With DFT-PBE, we obtain for Ti4Al2CN [P-3m1] a cell volume (Z = 1) of 109.1 Å³. Calculations on NaRhSe2 [R-3m] with hybrid DFT (HSE06) yield a volume of the unit cell (hexagonal axes) of 243.7 Å³ and a number of formula units Z of 3. Calculations on Ca3NbAs3O [Pnma] with DFT (r2SCAN) yield a unit cell volume of 783.0 Å³, a number of atoms in the cell of 32 and a volume per atom of 24.47 Å³. With hybrid DFT (HSE06), we obtain for LaMnSi [P4/nmm] a conventional cell volume of 136.5 Å³, a number of formula units Z of 2 and a volume per atom of 22.75 Å³. With DFT (r2SCAN), we obtain for Zr4Rh7Si6 [Im-3m] a cell volume V of 518.8 Å³ and a number of formula units Z of 2. Calculations on OsBi2 [Pnnm] with DFT (r2SCAN) yield a unit-cell volume (6 atoms) of 145.7 Å³. With DFT-PBE, we obtain for Sn3STe2 [P-3m1] a unit cell volume of 180.1 Å³ and a number of atoms in the cell of 6. With r²SCANh, we obtain for MgHgSn2(SO4)6 [R3] a unit-cell volume (hexagonal axes) of 1396 Å³, a number of atoms in the cell of 102 and a volume per atom of 13.69 Å³. With DFT (r2SCAN), we obtain for Hf3SnO8 [P1] a unit cell volume of 139.9 Å³ and a number of formula units Z of 1. With DFT (r2SCAN), we obtain for Pd4CuSn [C2/m] a volume of the conventional unit cell of 182.4 Å³ and a number of atoms in the cell of 12. Calculations on AgGaP2S6 [C2] with rev-vdW-DF2 yield a unit cell volume of 410.3 Å³, a number of atoms in the cell of 20 and a volume per atom of 20.52 Å³. With DFT (r2SCAN), we obtain for AgZnIn2 [R-3m] a unit cell volume (hexagonal axes, Z = 3) of 247.6 Å³. With HISS, we obtain for Ge4SSe2Te [Cmmm] a unit cell volume of 359.9 Å³ and a number of formula units Z of 2. With DFT-PBEsol, we obtain for MnNiTe2 [P-3m1] a volume of the unit cell of 75.68 Å³ and a number of atoms in the cell of 4. Calculations on RuNi2Pt2Pd [P4/mmm] with DFT-PBEsol yield a volume of the conventional unit cell of 79.05 Å³, a number of formula units Z of 1 and a volume per atom of 13.17 Å³. Calculations on ScNbAl4 [F-43m] with DFT (r2SCAN) yield a volume of the unit cell of 401.0 Å³ and a number of formula units Z of 4. With DFT (r2SCAN), we obtain for RaAg2Si2 [I4/mmm] a cell volume V (10 atoms) of 228.6 Å³. Calculations on AuTi4N3 [P63/mmc] with DFT (r2SCAN) yield a unit cell volume of 182.1 Å³ and a number of formula units Z of 2. With DFT (r2SCAN), we obtain for Y2Rh3PdGa4 [P-4m2] a unit cell volume of 178.0 Å³, a number of formula units Z of 1 and a volume per atom of 17.80 Å³. With DFT (r2SCAN), we obtain for Ba5Al [C2/m] a volume of the unit cell of 670.4 Å³, a number of formula units Z of 2 and a volume per atom of 55.87 Å³. With PET-OMat-S (machine-learned potential), we obtain for t-HfO2 a unit cell volume of 67.50 Å³ and a number of atoms in the cell of 6. Calculations on HfSnSe3S [Cm] with r²SCAN+D3(BJ) yield a unit cell volume (Z = 4) of 606.3 Å³. With PET-OMat-S (machine-learned potential), we obtain for InSbSTe2 [R3m] a unit cell volume (hexagonal axes) of 444.3 Å³ and a number of formula units Z of 3. With rev-vdW-DF2, we obtain for Cd2SSe [P4/nmm] a unit cell volume of 174.2 Å³, a number of formula units Z of 2 and a volume per atom of 21.77 Å³.